With r²SCAN, we obtain for the Hf-Ru-Au compound Hf2RuAu6 [C2/m] a ηQ(Hf) of 0.87, an EFG tensor eigenvalue Vzz for Ru of -9.64 ×10²¹ V/m² and a ηQ(Ru) of 0.68.
With r²SCAN+rVV10, we obtain for PbCs4Ge3Cl12 [Im-3m] a ηQ(Ge) of 0.00, a Ge quadrupolar coupling magnitude of 9.81 MHz and a position of the highest-frequency peak in the germanium NQR spectrum of 1.64 MHz.